| Crystal | Symmetry | Case | Method | Result | measured |
|---|---|---|---|---|---|
| Ac$_{6}$BiO$_{12}$ | R$\bar{3}$, No. 148 | - | r2SCAN meta-GGA | ΔE$_{hull}$ 41 meV atom⁻¹; cohesive energy of the solid 6.09 eV per atom; DOS(E$_{F}$) 0.56 per eV per atom; γ$_{band}$ 25.3 mJ/(mol K²); mass density 8.47 g cm⁻³; E$_{form}$ (SOC) -3.044 eV per atom | - |
| Ga8Sb7N | F-43m | - | r2SCAN+rVV10, harmonic | high-to-low edge ratio of the lowest-lying vibrational band gap at the r2SCAN level (1 if no gap opens) 1.04; phonon zero-point energy computed with the r2SCAN functional 29.0 meV atom⁻¹; r2SCAN vibrational entropy at 298 K 598 J/(mol K) | - |
| AgGa5Sn | P4/mmm | - | r2SCAN meta-GGA | ΔE$_{hull}$ 147 meV atom⁻¹; cohesive energy of the solid 2.76 eV per atom; DOS(E$_{F}$) 0.42 per eV per atom; γ$_{band}$ 6.93 mJ/(mol K²); mass density 6.84 g cm⁻³; E$_{form}$ (SOC) 0.145 eV per atom | - |
| Pd$_{8}$InBi$_{2}$ | Immm, No. 71 | - | r2SCAN meta-GGA | ΔE$_{hull}$ 25 meV atom⁻¹; cohesive energy of the solid 3.94 eV per atom; DOS(E$_{F}$) 0.33 per eV per atom; γ$_{band}$ 8.6 mJ/(mol K²); mass density 11.8 g cm⁻³; E$_{form}$ (SOC) -0.295 eV per atom | - |
| Sc$_{3}$Ir | Immm, No. 71 | - | r2SCAN meta-GGA | ΔE$_{hull}$ 94 meV atom⁻¹; cohesive energy of the solid 5.41 eV per atom; DOS(E$_{F}$) 0.84 per eV per atom; γ$_{band}$ 7.96 mJ/(mol K²); mass density 6.68 g cm⁻³; E$_{form}$ (SOC) -0.598 eV per atom | - |
| FeBi$_{2}$ | I4/mcm, No. 140 | - | r2SCAN meta-GGA | ΔE$_{hull}$ 360 meV atom⁻¹; cohesive energy of the solid 2.72 eV per atom; DOS(E$_{F}$) 0.51 per eV per atom; γ$_{band}$ 3.63 mJ/(mol K²); mass density 10.98 g cm⁻³; E$_{form}$ (SOC) 0.403 eV per atom | - |
| Pd$_{4}$Cu$_{7}$Au | P$\bar{3}$m1, No. 164 | - | r2SCAN meta-GGA | ΔE$_{hull}$ 43 meV atom⁻¹; cohesive energy of the solid 4.01 eV per atom; DOS(E$_{F}$) 0.31 per eV per atom; γ$_{band}$ 8.8 mJ/(mol K²); mass density 11.2 g cm⁻³; E$_{form}$ (SOC) -0.085 eV per atom | - |
| NbWV$_{2}$S$_{5}$Te$_{3}$ | Pm, No. 6 | - | PBEsol+DMFT | Sommerfeld parameter γ 43.44 mJ/(mol K²) | - |
| Cu$_{2}$AlBS$_{4}$ | I$\bar{4}$, No. 82 | - | r2SCAN meta-GGA | phonon entropy S$_{ph}$(50 K) 15.2 J/(mol K); phonon entropy S$_{ph}$(100 K) 52.8 J/(mol K); phonon entropy S$_{ph}$(200 K) 127.2 J/(mol K); phonon entropy S$_{ph}$(298 K) 188.0 J/(mol K); phonon entropy S$_{ph}$(600 K) 312.8 J/(mol K); phonon entropy S$_{ph}$(1000 K) 411.2 J/(mol K) | - |
| Sr2ZrRh4Sb3 | P-4m2 | - | r2SCAN meta-GGA | ΔE$_{hull}$ 91 meV atom⁻¹; cohesive energy of the solid 4.71 eV per atom; DOS(E$_{F}$) 0.52 per eV per atom; γ$_{band}$ 12.2 mJ/(mol K²); mass density 7.92 g cm⁻³; E$_{form}$ (SOC) -0.837 eV per atom | - |
| NbNiCo$_{2}$ | P4/mmm, No. 123 | - | PBEsol+DMFT | Sommerfeld parameter γ 21.068 mJ/(mol K²) | - |
| Sr$_{3}$RhZn$_{3}$ | C2/m, No. 12 | - | r2SCAN meta-GGA | ΔE$_{hull}$ 20 meV atom⁻¹; cohesive energy of the solid 2.48 eV per atom; DOS(E$_{F}$) 0.62 per eV per atom; γ$_{band}$ 10.29 mJ/(mol K²); mass density 4.91 g cm⁻³ | - |
| VAlC$_{2}$ | P3m1, No. 156 | - | PBEsol+DMFT | Sommerfeld parameter γ 3.204 mJ/(mol K²) | - |
| Y$_{4}$HfN$_{5}$ | I4, No. 79 | - | r2SCAN, harmonic, at constant volume | C$_{V}$(298 K) from r2SCAN harmonic phonons 204 J/(mol K) | - |
| C40 TiSi$_{2}$ | - | - | r2SCAN meta-GGA | phonon entropy S$_{ph}$(50 K) 1.2 J/(mol K); phonon entropy S$_{ph}$(100 K) 10.2 J/(mol K); phonon entropy S$_{ph}$(200 K) 38.1 J/(mol K); phonon entropy S$_{ph}$(298 K) 62.1 J/(mol K); phonon entropy S$_{ph}$(600 K) 110.4 J/(mol K); phonon entropy S$_{ph}$(1000 K) 147.6 J/(mol K) | TiSi2 (orthorhombic, Fddd): standard entropy 61.1 J/(mol K) (298 K) |
| ZrCo$_{5}$NiGe$_{6}$ | Cmm2, No. 35 | (010) biaxial strain, ε = -1% | PBEsol+DMFT | Sommerfeld parameter γ 41.56 mJ/(mol K²) | - |
| Ca$_{2}$LaS$_{3}$ | P$\bar{3}$m1, No. 164 | - | r2SCAN meta-GGA | ΔE$_{hull}$ 40 meV atom⁻¹; cohesive energy of the solid 5.24 eV per atom; DOS(E$_{F}$) 0.26 per eV per atom; γ$_{band}$ 3.66 mJ/(mol K²); mass density 3.65 g cm⁻³ | - |
| SrMgZnF$_{6}$ | P$\bar{3}$1c, No. 163 | - | r2SCAN meta-GGA | phonon entropy S$_{ph}$(50 K) 18.9 J/(mol K); phonon entropy S$_{ph}$(100 K) 63.9 J/(mol K); phonon entropy S$_{ph}$(200 K) 154.8 J/(mol K); phonon entropy S$_{ph}$(298 K) 225.9 J/(mol K); phonon entropy S$_{ph}$(600 K) 370.8 J/(mol K); phonon entropy S$_{ph}$(1000 K) 482.4 J/(mol K) | - |
| Ti$_{5}$Se$_{4}$ | I4/m, No. 87 | - | PBEsol+DMFT | Sommerfeld parameter γ 21.807 mJ/(mol K²) | - |
| Y4CoRh | C2/c | - | r2SCAN meta-GGA | ΔE$_{hull}$ 63 meV atom⁻¹; cohesive energy of the solid 4.76 eV per atom; DOS(E$_{F}$) 0.57 per eV per atom; γ$_{band}$ 7.98 mJ/(mol K²); mass density 5.75 g cm⁻³ | - |
| Ba$_{2}$CaBi$_{2}$ | Pnma, No. 62 | - | r2SCAN+rVV10, harmonic, at constant volume | C$_{V}$(298 K) from r2SCAN harmonic phonons 122.5 J/(mol K) | - |
| tulameenite (FePt$_{2}$Cu) | - | - | r2SCAN meta-GGA | ΔE$_{hull}$ 39 meV atom⁻¹; cohesive energy of the solid 5.27 eV per atom; DOS(E$_{F}$) 0.52 per eV per atom; γ$_{band}$ 4.92 mJ/(mol K²); mass density 15.45 g cm⁻³; E$_{form}$ (SOC) -0.271 eV per atom | density 15.62 g/cm³ (tulameenite, calculated from X-ray cell) |
| Ti3AlN | Pm-3m | - | PBEsol+DMFT | Sommerfeld parameter γ 12.005 mJ/(mol K²) | - |
| TaPd$_{2}$P$_{2}$ | P$\bar{3}$m1, No. 164 | - | PBEsol+DMFT | Sommerfeld parameter γ 5.050 mJ/(mol K²) | - |
| Na$_{3}$BiO$_{3}$ | I$\bar{4}$3m, No. 217 | - | r2SCAN meta-GGA | isochoric molar heat capacity at 50 K 31.5 J/(mol K); isochoric molar heat capacity at 100 K 81.2 J/(mol K); isochoric molar heat capacity at 200 K 131.6 J/(mol K); isochoric molar heat capacity at 298 K 150.5 J/(mol K); isochoric molar heat capacity at 600 K 168.0 J/(mol K); isochoric molar heat capacity at 1000 K 172.2 J/(mol K) | - |
| Ca$_{2}$Ag$_{6}$P$_{5}$ | I4/mmm, No. 139 | - | r2SCAN meta-GGA | ΔE$_{hull}$ 117 meV atom⁻¹; cohesive energy of the solid 3.28 eV per atom; DOS(E$_{F}$) 0.17 per eV per atom; γ$_{band}$ 5.3 mJ/(mol K²); mass density 5.94 g cm⁻³ | - |
| Al$_{6}$AsN$_{5}$ | P31m, No. 157 | - | r2SCAN meta-GGA | linear CTE α$_{avg}$ (300 K) 3.701 ppm/°C; Grüneisen parameter at 300 K 0.838; heat capacity at constant pressure (300 K) 200.5 J/(mol K); standard entropy at 298.15 K 155.0 J/(mol K) | - |
| defect chalcopyrite HgGa2Te4 | I-4 | - | r2SCAN+rVV10 | isochoric molar heat capacity at 50 K 85.4 J/(mol K); isochoric molar heat capacity at 100 K 135.1 J/(mol K); isochoric molar heat capacity at 200 K 162.4 J/(mol K); isochoric molar heat capacity at 298 K 168.7 J/(mol K); isochoric molar heat capacity at 600 K 172.9 J/(mol K); isochoric molar heat capacity at 1000 K 174.3 J/(mol K) | - |
| ordered Hf$_{0.75}$Ti$_{0.25}$C | P4/mmm, No. 123 | - | PBEsol+DMFT | Sommerfeld parameter γ 0.700 mJ/(mol K²) | - |
| ordered Mg$_{0.5}$Zn$_{0.5}$Se | Pmn2$_{1}$, No. 31 | - | r2SCAN+rVV10 | isochoric molar heat capacity at 50 K 15.6 J/(mol K); isochoric molar heat capacity at 100 K 30.6 J/(mol K); isochoric molar heat capacity at 200 K 43.0 J/(mol K); isochoric molar heat capacity at 298 K 46.4 J/(mol K); isochoric molar heat capacity at 600 K 49.0 J/(mol K); isochoric molar heat capacity at 1000 K 49.6 J/(mol K) | - |
| PaSc2Os3 | P-3m1 | - | r2SCAN meta-GGA | ΔE$_{hull}$ 1 meV atom⁻¹; cohesive energy of the solid 6.96 eV per atom; DOS(E$_{F}$) 0.29 per eV per atom; γ$_{band}$ 4.08 mJ/(mol K²); mass density 13.78 g cm⁻³; E$_{form}$ (SOC) -0.504 eV per atom | - |
| Ni$_{2}$RuInB | P4/mmm, No. 123 | - | r2SCAN meta-GGA | ΔE$_{hull}$ 52 meV atom⁻¹; cohesive energy of the solid 5.04 eV per atom; DOS(E$_{F}$) 0.20 per eV per atom; γ$_{band}$ 2.40 mJ/(mol K²); mass density 9.23 g cm⁻³ | - |